Crystal	Symmetry	Theory	p-type zT_max at 600 K with κ_lat extrapolated from 300 K
ZrCuKS3	Cmcm, no. 63	derived from AMSET without the carriers' screening of phonons (r²SCAN's bands fitted to HSE06's, with spin-orbit coupling), and from the phonons' Boltzmann equation (r²SCAN)	0.158